Calculated properties

We ran vdW-DF-C09 on CoCrCuS4 (space group P222) (remark: another spin order may be lower) and found that its magnetic moment is 1.63 μB/formula unit.
When Ag2PSe3 (space group R-3) is calculated with r²SCAN+D4, the magnetic moment is 0.00 μB per formula unit.
We ran HISS on Eu4MgSe2Te3 (space group R3m) (remark: another spin order may be lower) and found that its magnetic moment per formula unit is 28.0 μB.
We ran SCAN on Ag3HfRhTi (space group P4mm) (remark: another spin order may be lower) and found that its net moment per formula unit is 0.65 μB.
When CrO4Rh2 (space group I41/amd) is calculated with r²SCAN+U, the magnetic moment is 0.00 μB per formula unit.
We ran r2SCAN meta-GGA on K3LiGe2Si2 (space group Pnma) and found that its magnetic moment per formula unit is 0.00 μB.
When B2O3 (space group I4122) is calculated with r2SCAN meta-GGA, the total spin moment is 0.00 μB/formula unit.
When BeO5Sm2Sr (space group Pmc21) is calculated with HSE06 hybrid DFT (remark: 4f moments left out), the magnetic moment per formula unit is 0.00 μB.
When Fe4GeSiZr (space group Cmmm) is calculated with rVV10 (remark: another spin order may be lower), the magnetic moment is 3.29 μB/formula unit.
We ran r2SCAN meta-GGA on Ba3CuZn3 (space group Imm2) and found that its total magnetic moment is 0.00 μB per formula unit.
We ran revM06 on BrNdS (space group P4/nmm) (remark: another spin order may be lower) and found that its magnetic moment per formula unit is 3.0 μB.
When CInNbV (space group P-3m1) is calculated with DFT (PBEsol), the magnetic moment is 0.00 μB per formula unit.
When CoCrO4 (space group Cmcm) is calculated with DFT (PBEsol) (remark: other calculations of this phase find no net moment), the net magnetic moment is 2.95 μB/formula unit.
We ran r2SCAN meta-GGA on NSb2Zr2 (space group P-3m1) and found that its magnetic moment is 0.00 μB per formula unit.
When Ag3NaTe (space group P-3) is calculated with r²SCAN+rVV10, the net moment per formula unit is 0.00 μB.
When TiFe4Au (space group F-43m) is calculated with r2SCAN meta-GGA (remark: doubtful), the total spin moment is 8.90 μB/formula unit.